Computed values

At the r2SCAN+rVV10 level, Ba3SiO in R-3 shows a unit cell volume (hexagonal axes) of 991.5 Å³, a number of formula units Z of 6 and a volume per atom of 33.05 Å³. According to PET-OMAD-S (machine-learned potential), PtPd in Pmmn has a unit cell volume (4 atoms) of 58.89 Å³. At the r²SCAN level, tetragonal CaPbTe2 in P4/mmm shows a unit cell volume (Z = 1) of 135.6 Å³. According to r²SCAN, monoclinic InGaAlN3 in Cm has a volume of the unit cell (Z = 2) of 147.6 Å³ and a volume per atom of 12.30 Å³. At the GGA-PBEsol level, trigonal HgZnSSe in P3m1 shows a conventional cell volume of 95.13 Å³ and a number of atoms in the cell of 4. According to SevenNet-0 (machine-learned potential), cubic Ca3AsSb in Pm-3m has a cell volume of 166.4 Å³ and a number of formula units Z of 1. At the vdW-DF3-opt2 level, hexagonal YPt2Al3 in P6/mmm shows a unit cell volume (6 atoms) of 104.5 Å³. At the HSEsol level, PbSi3CGe3 in Pmm2 shows a unit cell volume (Z = 1) of 158.5 Å³.